formula & symmetry & case & theory & remark & result \\
\hline
BaNi2Si & Pmmn & dilute C solute on Si's site & r2SCAN meta-GGA & - & solution energy referenced to the solute chemical potential at saturation 2.02 eV; volume change ΔV -9.7 Å³ per solute atom \\
orthorhombic BaAg2(011) grown on fluorite-type PtIn2(110) & - & - & r2SCAN+rVV10 & - & work of separation per unit area 1.43 J/m2; d_min (film–substrate) 2.84 Å; contact potential difference Φ(BaAg2) − Φ(PtIn2) -2.18 eV \\
CrVS4 & P-6m2 & - & r2SCAN+rVV10 & - & shear modulus G 29.5 GPa; modulus of elasticity 72.7 GPa; transverse contraction ratio 0.23; D_calc 3.68 g/cm^3; bulk modulus (K) 35.0 GPa; universal anisotropy factor A_U 5.2 \\
Ba4AlInSn2Bi2 & Pm, monoclinic & - & PET-OMAD-S (machine-learned potential) & without LO-TO splitting & maximum zone-center phonon frequency (no LO-TO splitting) 242 cm^-1 \\
La6RhIrPt2 & R3, rhombohedral & - & r2SCAN meta-GGA & - & K_0 39 GPa \\
interface of SrSn0.5Ti0.5O3 with Sr0.5Pb0.5ZrO3, strained to PrScO3 (001) & - & - & a dielectric-dependent hybrid with spin–orbit coupling & - & valence band step from Sr0.5Pb0.5ZrO3 to SrSn0.5Ti0.5O3 -1.153 eV; calculated E_g(SrSn0.5Ti0.5O3) 5.014 eV; calculated E_g(Sr0.5Pb0.5ZrO3) 4.132 eV \\
BaSr2AsN & P4/mmm, tetragonal & positive charge carriers (holes) & HSE06 with spin–orbit coupling & - & maximum PF/τ at 300 K with a Seebeck coefficient of at least 100 μV/K in magnitude 4.6 ×10¹⁰ W/(m K² s); maximum PF/τ at 600 K with a Seebeck coefficient of at least 100 μV/K in magnitude 27 ×10¹⁰ W/(m K² s) \\
SrCa7Mn5Ti3O22 & P1 & - & r2SCAN+U & - & conduction-band effective mass at 4° from the c axis 0.51 m0; electron effective mass m* along a direction tilted 4° from the reciprocal axis b* 0.86 m0; effective mass of electrons along the crystallographic a axis 29 m0 \\
Pd/AlAs(001) Schottky junction & - & - & r2SCAN meta-GGA & - & interface energy -1.57 J/m2 \\
AgGeSbO5 & C2/c, monoclinic & O vacancy, crystallographic site 4e, x/a = 0, y/b = 0.08, z/c = 0.25 & HSE06 hybrid DFT & - & acceptor ionization energy (0/−1) 2.01 eV; transition level ε(0/−1) measured down from the CBM 0.09 eV \\
InSbS4 & P2/m, monoclinic & - & r2SCAN+rVV10 & - & electron effective mass along a direction 9° from [100] 0.37 m0; m_e* along b 0.74 m0; electron effective mass at 9° from the normal to the ab plane 1.2 m0 \\
indium vanadate-I & - & - & r2SCAN meta-GGA & - & net spin moment 0.00 Bohr magnetons per atom \\
ordered Mg0.75Cd0.25O & Pmn2_1, orthorhombic & - & HSE06 hybrid DFT & - & calculated bandgap 3.74 eV \\
ZnNi2O4 & I4_1/a, tetragonal & - & r2SCAN+U & - & μ_0M_s 0.34 T \\
dihafnium nitride (Hf2N) & Pnnm, orthorhombic & - & Eliashberg theory (on r2SCAN's linear response, with PBEsol's spin-orbit correction) & - & Sommerfeld constant from r2SCAN with any spin-orbit coupling correction included 3.68 mJ/(mol K²); r2SCAN superconducting critical temperature from the anisotropic Eliashberg equations with any spin–orbit coupling (SOC) correction applied 0.5 K; dimensionless e-ph coupling constant 0.40; superconducting T_c within the isotropic approximation to Eliashberg theory 0.4 K; intrinsic London penetration depth from r²SCAN, with any correction for spin-orbit coupling 60 nm; coherence length ξ of the defect-free superconductor from r2SCAN, with any correction for spin-orbit interaction 1329 nm \\
LaScGa2 & P4/mmm, tetragonal & -1% [001] uniaxial strain & DFT (PBEsol) & - & lowest optical phonon frequency at Γ (imaginary shown as negative) 89.62 cm^-1 \\
ZrIr & P2_1/m, monoclinic & - & r2SCAN meta-GGA & - & E_f -0.94 eV atom⁻¹ \\
ordered Mg0.75Hg0.25O & Pmn2_1, orthorhombic & - & r2SCAN meta-GGA & - & elastic constant C44 36.0 GPa; elastic constant C55 37.0 GPa; elastic constant C66 35.5 GPa \\
ilmenite-type magnesium metagermanate & R-3, rhombohedral & temperature: 300, grain: 20 & r2SCAN meta-GGA & - & κ_L along c at 300 K (r2SCAN-BTE) 14.66 W/m·K \\
Ba2Ca2ZnCu & Pm, monoclinic & keeping the Ba2Ca2ZnCd lattice & HSE06 hybrid DFT & - & electronic density of states near the Fermi level (within about 0.2 eV) 0.807 states/eV per atom \\
Co9AuSn2 & P-3m1, trigonal & - & DFT (PBEsol) & - & mean atomic volume 12.5 Å3/atom \\
Cu7TlP16 & P1, triclinic & - & r2SCAN meta-GGA & - & E_f -0.08 eV atom⁻¹ \\
Ni(001) on GeO2(0001) (quartz structure) & - & - & r2SCAN+rVV10 & this method failed a lab check: a work of adhesion's change between two substrates & interface separation energy 1.30 J/m2; work of adhesion W_ad (at most 2γ_metal) 1.30 J/m2; angle of contact 124 degrees \\
C5H4N2O2 & P21/m & -2% uniaxial strain along [010] & HSE06+D3 & doubtful & CBM effective mass 2.75 m0 \\
barium calcium tungstate (Ba2CaWO6) & I4/m, tetragonal & O vacancy, at (0, 0, 0.27), Wyckoff 4e, for the growth condition that minimizes the defect's E_f & r2SCAN with HSE06 band edges & further charges may be stable & E_f(q = +2, E_F = E_VBM) -5.75 eV; E_f(q = +1, E_F = E_VBM) -2.27 eV; E_f(q = 0, E_F = E_VBM) 1.95 eV \\
VWP2 & P-3m1, trigonal & - & r2SCAN meta-GGA & - & reflectance at 450 nm 48 %; reflectance at 550 nm 53 %; reflectance at 633 nm 53 %; reflectance at 650 nm 55 % \\
cuprous aluminate (CuAlO2) & R3m, rhombohedral & - & MACE-MPA-0 (machine-learned potential) & - & E_f -1.79 eV atom⁻¹ \\
Bi10O12(SeO4)3 & C2, monoclinic & - & r2SCAN meta-GGA & - & high-frequency dielectric constant 4.75; ε_0 − ε_∞ 25.4; real part of the refractive index 2.18; birefringence Δn 0.109; sub-gap reflectivity R 0.138; electronic polarizability 76.0 Å³ per formula unit \\
Ca2SiO3Cl2 & I4/m, tetragonal & - & r2SCAN meta-GGA & without LO-TO splitting & maximum zone-center phonon frequency (no LO-TO splitting) 1068 cm^-1 \\
ordered Hf0.75Ti0.25V2 & Cm, monoclinic & - & r2SCAN meta-GGA & - & Hf 5d contribution to N(E_F) in states per eV per Hf atom 1.39; Ti 3d contribution to N(E_F) in states per eV per Ti atom 1.37; V 3d contribution to N(E_F) in states per eV per V atom 1.17 \\
Mg2InSn2 & P4/mbm & - & r2SCAN meta-GGA & - & elastic constant C11 53.8 GPa; elastic constant C12 50.8 GPa; elastic constant C13 26.1 GPa; elastic constant C33 108 GPa; elastic constant C44 11.1 GPa; elastic constant C66 20.0 GPa \\
LaCuBi2 & P4/nmm, tetragonal & - & r2SCAN+rVV10 & - & mean atomic volume 26.4 Å3/atom \\